First-principles data

Q: What does PBE0 give for In2GaAlP3Bi (Cm)?
A: The conventional cell volume (Z = 2) is 405.9 Å³.

Q: What does DFT (r2SCAN) give for monoclinic Yb<sub>4</sub>AmO(BO<sub>3</sub>)<sub>3</sub> (Cm, No. 8)?
A: The conventional cell volume (36 atoms) is 466.2 Å³ and the volume per atom is 12.95 Å³.